We ran r2SCAN meta-GGA on GaCu2Ba2 (Immm, No. 71) and found that its R(450 nm) is 46 %, its R(550 nm) is 56 %, its R(633 nm) is 55 % and its R(650 nm) is 55 %.
We ran r2SCAN meta-GGA on RuTa15 (Pm-3m, No. 221) and found that its R(450 nm) is 49 %, its R(550 nm) is 48 %, its R(633 nm) is 52 % and its R(650 nm) is 53 %.
We ran r2SCAN meta-GGA on Pt3Ge2Si2 (C2/m, No. 12) and found that its R(450 nm) is 49 %, its R(550 nm) is 55 %, its R(633 nm) is 55 % and its R(650 nm) is 54 %.
When PtPd2NaSi2 (Imm2, No. 44) is calculated with r2SCAN meta-GGA, the R(450 nm) is 45 %, the R(550 nm) is 49 %, the R(633 nm) is 53 % and the R(650 nm) is 54 %.
We ran r2SCAN meta-GGA on AlPd3Y3 (Cmcm, No. 63) and found that its R(450 nm) is 40 %, its R(550 nm) is 59 %, its R(633 nm) is 64 % and its R(650 nm) is 65 %.
We ran r2SCAN meta-GGA on Co2La3 (R-3c, No. 167) and found that its R(450 nm) is 60 %, its R(550 nm) is 61 %, its R(633 nm) is 57 % and its R(650 nm) is 58 %.
We ran r2SCAN meta-GGA on GaZnCa2 (P4/mmm, No. 123) and found that its R(450 nm) is 56 %, its R(550 nm) is 54 %, its R(633 nm) is 62 % and its R(650 nm) is 62 %.
When SnAgCu2 (Fm-3m, No. 225) is calculated with r2SCAN meta-GGA, the R(450 nm) is 62 %, the R(550 nm) is 62 %, the R(633 nm) is 54 % and the R(650 nm) is 53 %.
We ran r2SCAN meta-GGA on Ag3Ni2La (P6/mmm, No. 191) and found that its R(450 nm) is 57 %, its R(550 nm) is 59 %, its R(633 nm) is 63 % and its R(650 nm) is 62 %.
We ran r2SCAN meta-GGA on PaLi6O6 (R-3m, No. 166) and found that its R(450 nm) is 8 %, its R(550 nm) is 4 %, its R(633 nm) is 7 % and its R(650 nm) is 7 %.
We ran r2SCAN+rVV10 on GaCu3Te4 (R3m, No. 160) and found that its R(450 nm) is 23 %, its R(550 nm) is 16 %, its R(633 nm) is 24 % and its R(650 nm) is 27 %.
We ran r2SCAN meta-GGA on V2CS (R-3m, No. 166) and found that its R(450 nm) is 43 %, its R(550 nm) is 50 %, its R(633 nm) is 51 % and its R(650 nm) is 52 %.